{"compound": "HfMnPt2", "space_group": "#123", "method": "r²SCAN", "lightness in the CIE L*a*b* color space": 77, "a*": 2, "colour coordinate b*": 1, "C* (CIELAB color)": 3}
{"compound": "Ca3PtSi3", "space_group": "#12", "method": "r²SCAN", "lightness in the CIE L*a*b* color space": 69, "a*": 0.00, "colour coordinate b*": -4, "C* (CIELAB color)": 4}
{"compound": "YPd6Au2", "space_group": "#136", "method": "r²SCAN", "lightness in the CIE L*a*b* color space": 77, "a*": 0.00, "colour coordinate b*": 5, "C* (CIELAB color)": 5}
{"compound": "SmIrSi3", "space_group": "I4mm", "method": "r²SCAN", "lightness in the CIE L*a*b* color space": 78, "a*": 2, "colour coordinate b*": 1, "C* (CIELAB color)": 2}
{"compound": "Zr2CuAg", "space_group": "P4mm", "method": "r²SCAN", "lightness in the CIE L*a*b* color space": 80, "a*": 1, "colour coordinate b*": -5, "C* (CIELAB color)": 5}
{"compound": "Sc3Cu3Ge2Si", "space_group": "#189", "method": "r²SCAN", "lightness in the CIE L*a*b* color space": 74, "a*": 0.00, "colour coordinate b*": 2, "C* (CIELAB color)": 2}
{"compound": "Ca4Zn", "space_group": "#114", "method": "r²SCAN", "lightness in the CIE L*a*b* color space": 88, "a*": 1, "colour coordinate b*": 6, "C* (CIELAB color)": 6}
{"compound": "Sr5Pt2Ga5", "space_group": "#12", "method": "r²SCAN", "lightness in the CIE L*a*b* color space": 79, "a*": 2, "colour coordinate b*": 7, "C* (CIELAB color)": 7}
{"compound": "TiFeRh2", "space_group": "#123", "method": "r²SCAN", "lightness in the CIE L*a*b* color space": 81, "a*": 2, "colour coordinate b*": -3, "C* (CIELAB color)": 4}
{"compound": "PbSe3", "space_group": "#62", "method": "r²SCAN+rVV10", "lightness in the CIE L*a*b* color space": 68, "a*": 1, "colour coordinate b*": -2, "C* (CIELAB color)": 2}
{"compound": "Zr2TcIr", "space_group": "#225", "method": "r²SCAN", "lightness in the CIE L*a*b* color space": 78, "a*": 2, "colour coordinate b*": 2, "C* (CIELAB color)": 2}
{"compound": "Zr4InGeN2", "space_group": "P-6m2", "method": "r²SCAN", "lightness in the CIE L*a*b* color space": 78, "a*": 1, "colour coordinate b*": 0.00, "C* (CIELAB color)": 1}